Free carriers (electrons) in copper mercury aluminum telluride CuHg₂AlTe₄ [Pmn2₁] was studied in HSE06 + SOC, where its peak τ-scaled power factor σS²/τ at 300 K under the constraint abs(S) ≥ 100 μV K⁻¹ equals 1.1 ×10¹⁰ W/(m K² s) and its peak τ-scaled power factor σS²/τ at 600 K under the constraint abs(S) ≥ 100 μV K⁻¹ equals 3.1 ×10¹⁰ W/(m K² s).

Free holes in chopinite tribasic magnesium phosphate [P2₁/c] was studied in r2SCAN + SOC (remark: The holes are so heavy that they may hop rather than move in bands, which the calculation assumes), where its S at carrier concentration 1e+18 cm⁻³ and T = 900 K equals 849 μV K⁻¹, its S at carrier concentration 1e+19 cm⁻³ and T = 900 K equals 651 μV K⁻¹, its S at carrier concentration 1e+20 cm⁻³ and T = 900 K equals 452 μV K⁻¹ and its S at carrier concentration 1e+21 cm⁻³ and T = 900 K equals 251 μV K⁻¹.

Within CHGNet 0.3.0 (machine-learned potential), YRhIn₂ intermetallic [Cmcm] (-0.8% (100) biaxial strain) is found to have a lowest zone-centre optic mode frequency (negative when imaginary) of 43.48 cm-1.

Within r2SCAN shifted to the HSE06 gap, the lead gallium oxide PbGa₂O₄ [Ama2] is found to have a direct absorption edge (α = 1 μm⁻¹) of 4.80 eV, a calculated onset energy in excess of the band gap E_g of 0.02 eV, a direct absorption edge (α = 10 μm⁻¹) of 5.00 eV, a 589 nm absorption coefficient due to k-conserving transitions of 0.00 per μm and a maximum theoretical PV efficiency for a 0.5-micrometer-thick absorber (direct absorption only) of 0.0 %.

An O-for-N substitution (O_N) in magnesium imide (MgNH) [P6/m] (chemical potentials from equilibrium with the compound's decomposition products, position 6j, (x, y, z) = (0.14, 0.63, 0)) was studied in r2SCAN with HSE06 band edges, where its defect formation energy at the valence band maximum (q = -1) equals 4.42 eV.

the yttrium copper fluoride YCuF₅ [C2/c] (T/K = 300) was studied in r2SCAN meta-GGA, where its cutoff frequency for 50% of the phonon heat transport equals 67 cm-1 and its cutoff frequency for 90% of the phonon heat transport equals 291 cm-1.

the sodium lithium lead chloride NaLiPb₂Cl₆ [R3] was studied in r2SCAN+rVV10, where its DOS effective mass m_d* of the conduction band equals 5.5 mₑ, its N_C (300 K) equals 3.2e+20 per cm³, its energy offset of the second conduction band from the first equals 0.04 eV, its hole eff. mass equals 3.0 mₑ, its hole DOS mass m_dh equals 3.2 mₑ and its 300 K effective density of valence-band states N_V equals 1.4e+20 per cm³.

Within r2SCAN shifted to the HSE06 gap + SOC, the cesium lead neptunium oxide CsPb₂NpO₆ [R3] is found to have a calculated onset energy in excess of the band gap E_g of 0.05 eV, a direct absorption edge (α = 10 μm⁻¹) of 3.30 eV, a 589 nm absorption coefficient due to k-conserving transitions of 0.00 per μm and a maximum theoretical PV efficiency for a 0.5-micrometer-thick absorber (direct absorption only) of 18.7 %.

NbMo₄ intermetallic [R3̄m] was studied in r2SCAN meta-GGA, where its density of states N(E) averaged over approximately E_F ± 0.2 eV equals 0.467 states/eV per atom.

Within HSE06 + SOC, free carriers (electrons) in sodium gallium germanide Na₅GaGe₂ [P2₁/m] is found to have a peak relaxation-time-normalized power factor at 300 K of 7.1 ×10¹⁰ W/(m K² s), a peak relaxation-time-normalized power factor at 600 K of 20 ×10¹⁰ W/(m K² s) and a peak relaxation-time-normalized power factor at 900 K of 34 ×10¹⁰ W/(m K² s).

Within r2SCAN meta-GGA, the magnesium beryllium sulfide MgBe₂S₃ [Cc] is found to have a C11 of 149 GPa, a C12 of 57.6 GPa, a C13 of 40.0 GPa, a C22 of 152 GPa, a C23 of 46.3 GPa and a C33 of 147 GPa.

the magnesium beryllium zinc telluride MgBeZn₂Te₄ [R3m] was studied in HSE06 hybrid DFT, where its enthalpy of formation equals -0.65 eV per atom.